TlLaSiSe4 [P21]
functional: r2SCAN with spin–orbit coupling
valence spin splitting: 8 meV
valence spin splitting coefficient α: 0.11 eV Å
conduction spin splitting: 8 meV
conduction spin splitting coefficient α: 0.07 eV Å

AuCaSb [#186]
functional: DFT-PBEsol
remark: without LO-TO splitting
highest zone-center phonon frequency: 218 cm-1

FeBa2As2 [#72]
functional: r2SCAN+rVV10
electrons per atom (filled shells, As 4p): 4.7
band centre from the Fermi level (filled shells, As 4p): -2.38 eV

Sr2Nb2O7(010) (Cmc21)/SiO2(100) (P41212)
functional: r2SCAN+rVV10 with HSE06 band edges
valence offset (film less substrate): 0.29 eV
conduction offset (film less substrate): -3.22 eV

PtSi(101) (Pnma)/Ge2As2Te5(0001) (P-3m1) interface
functional: r2SCAN+rVV10 with HSE06 band edges
remark: this method failed a lab check: a barrier's change between two metals on one substrate
electron barrier: 0.06 eV
hole barrier: 0.40 eV

GaCu5Pt2 [#55]
functional: DFT-r2SCAN
electrons per atom (filled shells, Ga 4p): 2.5
band centre from the Fermi level (filled shells, Ga 4p): -4.76 eV

SmBr3 [Cmcm]
functional: r2SCAN+rVV10
rms displacement at 298 K (Sm, a): 0.089 Å
rms displacement at 298 K (Sm, b): 0.133 Å
rms displacement at 298 K (Sm, c): 0.103 Å
rms displacement at 298 K (Br, a): 0.115 Å
rms displacement at 298 K (Br, b): 0.126 Å
rms displacement at 298 K (Br, c): 0.115 Å

CuY2Si [#38]
functional: DFT-r2SCAN
elastic constant (C44): 46.4 GPa
elastic constant (C55): 57.7 GPa
elastic constant (C66): 64.9 GPa

CuRh2Ni9 [#123]
functional: DFT-r2SCAN
net magnetic moment: 0.73 μB/atom

amorphous Fe66B18Si16
functional: DFT-r2SCAN
remark: a learned potential made the glass
density: 6.798 g/cm³
mean coordination: 11.925
mean bond length: 2.461 Å
formation energy: -0.074 eV/atom

Y2CaO4 [#63], Ca antisite on the Y site (CaY)
functional: DFT-HSE06
remark: further charges may be stable
transition level above valence band (+1/0): 0.33 eV
transition level below conduction band (+1/0): 4.39 eV
transition level above valence band (0/-1): 0.60 eV
transition level below conduction band (0/-1): 4.12 eV

AgMnO2 [C2/m]
functional: PET-OMat-S (machine-learned potential)
remark: not the ground state; without LO-TO splitting
highest zone-center phonon frequency: 597 cm-1